MgCuO2 in Pm was studied in PBE, where its unit cell volume equals 198.6 Å³ and its number of atoms in the cell equals 16. GeS2 (germanium(IV) sulfide) in P6_222 was studied in PET-OMat-S (machine-learned potential), where its unit cell volume equals 271.7 Å³ and its number of formula units Z equals 3. Within HSE06, Li5CaMgBi3 in Cm is found to have a unit cell volume (Z = 2) of 492.8 Å³. rock-salt lanthanum mononitride was studied in MACE-MPA-0 (machine-learned potential), where its unit cell volume (8 atoms) equals 149.0 Å³ and its volume per atom equals 18.62 Å³. In2GaAlP4 in Cm was studied in PET-OMAD-S (machine-learned potential), where its unit cell volume (16 atoms) equals 363.0 Å³ and its volume per atom equals 22.69 Å³. Within r2SCAN, Sc2NiS in Cmcm is found to have a unit cell volume (16 atoms) of 275.2 Å³. WSe3O12 in R-3 was studied in SevenNet-l3i5 (machine-learned potential), where its unit cell volume (hexagonal axes, Z = 3) equals 509.8 Å³. InCrBr7 in P6_3/mmc was studied in r2SCAN+U+rVV10, where its unit cell volume (Z = 2) equals 568.6 Å³. Ga3Ru(NO2)4(NO3)16 in C2 was studied in r2SCAN+rVV10, where its unit cell volume equals 1936 Å³ and its number of formula units Z equals 2. Zr2PtNi in P2_1/m was studied in r2SCAN, where its unit cell volume (Z = 2) equals 143.4 Å³. Within r2SCAN, Sr3Al4Ge2 in P-62m is found to have a unit cell volume (Z = 1) of 216.4 Å³. Within HSE06, Rb2ZrClI3Br2 in Cm is found to have a unit cell volume of 735.7 Å³, a number of formula units Z of 2 and a volume per atom of 40.87 Å³.